DFT results

Q: What does r²SCAN+rVV10 give for K$_{3}$IBr$_{6}$ in P2$_{1}$/c?
A: The unit cell volume is 723.2 Å³, the number of formula units Z is 2 and the volume per atom is 36.16 Å³.

Q: What does DFT-PBEsol give for cubic Ti$_{2}$C?
A: The unit cell volume (48 atoms) is 625.0 Å³.

Q: What does HSEsol give for LiBeGa$_{4}$As$_{5}$ in I$\bar{4}$?
A: The unit cell volume (Z = 2) is 436.7 Å³ and the volume per atom is 19.85 Å³.

Q: What does SCAN give for La$_{2}$Ir in P$\bar{3}$m1?
A: The unit cell volume (3 atoms) is 105.3 Å³ and the volume per atom is 35.11 Å³.

Task: estimate the r²SCAN+rVV10 result for Ta$_{2}$Sn$_{3}$Te$_{10}$ in P$\bar{3}$m1.
Answer: unit cell volume 460.9 Å³ and number of formula units Z 1

Task: estimate the rev-vdW-DF2 result for Bi2TeSeS in C2/m.
Answer: unit cell volume (20 atoms) 597.8 Å³

Q: What does TM give for Ba$_{2}$GeAl in R3m?
A: The unit cell volume (hexagonal axes, Z = 3) is 446.1 Å³.

Task: estimate the MACE-MPA-0 (machine-learned potential) result for NaLiTa2O6 in R3.
Answer: unit cell volume (hexagonal axes) 375.6 Å³, number of atoms in the cell 30 and volume per atom 12.52 Å³

Q: What does DFT-r2SCAN give for Hf$_{3}$Si$_{5}$C$_{8}$ in P3m1?
A: The unit cell volume (16 atoms) is 198.3 Å³ and the volume per atom is 12.39 Å³.

Q: What does r²SCAN+SOC give for BaCa$_{2}$Sn in Cmcm?
A: The unit cell volume (Z = 4) is 640.1 Å³.

Q: What does SevenNet-l3i5 (machine-learned potential) give for NaInAs in P$\bar{1}$?
A: The unit cell volume (Z = 2) is 170.0 Å³.

Task: estimate the DFT-r2SCAN result for Rb$_{2}$KCu$_{3}$Sb$_{2}$ in R$\bar{3}$m.
Answer: unit cell volume (hexagonal axes) 735.5 Å³ and number of formula units Z 3

Task: estimate the r²SCAN+rVV10 result for Sb4O3 in R-3m.
Answer: unit cell volume (hexagonal axes) 416.7 Å³, number of formula units Z 3 and volume per atom 19.84 Å³

Q: What does MACE-MPA-0 (machine-learned potential) give for La$_{3}$Hg$_{3}$Bi$_{4}$ in I$\bar{4}$3d?
A: The unit cell volume (40 atoms) is 1227 Å³.

Q: What does PET-OMat-S (machine-learned potential) give for SrTiO$_{3}$ in P4mm?
A: The unit cell volume is 61.73 Å³ and the number of formula units Z is 1.

Q: What does PET-OMAD-S (machine-learned potential) give for Li$_{4}$Cd$_{2}$SnGeS$_{8}$ in Pm?
A: The unit cell volume is 345.7 Å³, the number of atoms in the cell is 16 and the volume per atom is 21.61 Å³.

Task: estimate the DFT-PBE result for ReMoO$_{6}$ in P4/mnc (remark: doubtful: the cells may differ in a second way, such as a distortion that only some of them made, so their differences needn't come from the stated change).
Answer: unit cell volume (16 atoms) 218.4 Å³

Task: estimate the AM05 result for Ni2ZrGe2 in I4/mmm.
Answer: unit cell volume 144.7 Å³ and number of atoms in the cell 10

Task: estimate the DFT-r2SCAN result for ScO$_{2}$ in C2/m.
Answer: unit cell volume 126.5 Å³ and number of atoms in the cell 12

Task: estimate the MACE-MPA-0 (machine-learned potential) result for BaNbSb$_{2}$O$_{8}$ in P$\bar{3}$m1.
Answer: unit cell volume (Z = 1) 220.6 Å³

Q: What does DFT-r2SCAN give for NiIn$_{5}$ in P4/mmm?
A: The unit cell volume (6 atoms) is 135.4 Å³.

Q: What does DFT-r2SCAN give for ZrTiC in R3m?
A: The unit cell volume (hexagonal axes, 9 atoms) is 136.5 Å³.

Task: estimate the MACE-MPA-0 (machine-learned potential) result for AgCu$_{2}$Al$_{3}$ in P$\bar{3}$m1.
Answer: unit cell volume 87.71 Å³, number of atoms in the cell 6 and volume per atom 14.62 Å³

Q: What does r²SCAN+rVV10 give for BeGeP2 in I-42d?
A: The unit cell volume (Z = 4) is 277.6 Å³.

Task: estimate the DFT-r2SCAN result for Dy3Fe2Si3 in Cmcm.
Answer: unit cell volume 598.4 Å³ and number of formula units Z 4

Q: What does PET-OMat-S (machine-learned potential) give for Fe$_{3}$Co$_{2}$Ni in P4/mmm?
A: The unit cell volume (Z = 1) is 68.76 Å³ and the volume per atom is 11.46 Å³.

Task: estimate the DFT-r2SCAN result for CdZnTe2 in P3m1.
Answer: unit cell volume 127.6 Å³ and number of formula units Z 1

Task: estimate the DFT-PBEsol result for Mg3GeN in Pm-3m.
Answer: unit cell volume 76.05 Å³ and number of formula units Z 1

Task: estimate the Stillinger-Weber (force field) result for HgZn3Se4 in P3m1.
Answer: unit cell volume 192.1 Å³, number of formula units Z 1 and volume per atom 24.02 Å³

Q: What does rev-vdW-DF2 give for CdI2-type HfSe$_{2}$?
A: The unit cell volume (3 atoms) is 74.48 Å³.

Task: estimate the DFT-PBEsol result for La$_{2}$PtN$_{2}$ in I4/mmm.
Answer: unit cell volume 173.3 Å³ and number of atoms in the cell 10

Task: estimate the r²SCAN+U result for La4MnNiO12Ti2 in #2.
Answer: unit cell volume 249.8 Å³ and number of atoms in the cell 20